First-principles data

r²SCAN+U predicts that Sr3Fe2RhO9 in P-3m1 has a theoretical minimum vertical gap between the valence and conduction bands of 0.20 eV.
hybrid DFT (HSE06) gives tetragonal MgGaVO4 in P4122 a theoretical minimum vertical gap between the valence and conduction bands of 3.09 eV.
hybrid DFT (HSE06) gives monoclinic In2GeSe4 in C2/m a theoretical minimum vertical gap between the valence and conduction bands of 0.93 eV and a theoretical band gap including spin-orbit coupling of 0.54 eV.
hybrid DFT (HSE06) gives rhombohedral TlPbIn2Br6 in R3 a theoretical minimum vertical gap between the valence and conduction bands of 0.73 eV.
HSEsol predicts that rhombohedral ordered Sn0.25Ge0.75Te in R3m has a theoretical minimum vertical gap between the valence and conduction bands of 0.18 eV, a density of 6.28 g/cc and a decomposition energy ΔE_d (compound minus competing phases) of 32 meV atom⁻¹.
hybrid DFT (HSE06) predicts that Li2H4TeO6 in C2/c has a theoretical minimum vertical gap between the valence and conduction bands of 5.14 eV, a theoretical band gap including spin-orbit coupling of 5.09 eV and a theoretical direct band gap with SOC of 5.15 eV.
hybrid DFT (HSE06) predicts that Ga7Te10 in R32 has a theoretical minimum vertical gap between the valence and conduction bands of 1.62 eV and a theoretical band gap including spin-orbit coupling of 1.45 eV.
hybrid DFT (HSE06) predicts that orthorhombic yttrium orthoferrite (using the r2SCAN+U-optimized structure) has a theoretical minimum vertical gap between the valence and conduction bands of 3.66 eV. In experiments on YFeO3 (Pnma), the band gap is 2.58 eV.
hybrid DFT (HSE06) predicts that LiCaMnF6 in C2/c has a theoretical minimum vertical gap between the valence and conduction bands of 3.47 eV.
hybrid DFT (HSE06) predicts that Ca2SnS3 in Immm has a theoretical minimum vertical gap between the valence and conduction bands of 1.98 eV, a theoretical band gap including spin-orbit coupling of 1.91 eV and a theoretical direct band gap with SOC of 1.92 eV.
GW (G0W0 from r²SCAN) gives delta′-strontium metasilicate a theoretical minimum vertical gap between the valence and conduction bands of 7.86 eV, a quasiparticle renormalization factor Z at the VBM of 0.80, a Z(CBM) of 0.87, a theoretical band gap including spin-orbit coupling of 7.85 eV and a theoretical direct band gap with SOC of 7.86 eV.
hybrid DFT (HSE06) gives Si2Te3 in C2/c a theoretical minimum vertical gap between the valence and conduction bands of 2.07 eV and a theoretical band gap including spin-orbit coupling of 1.69 eV. Measurements on Si2Te3 (hexagonal, P-31c) find a band gap of 1.89 eV.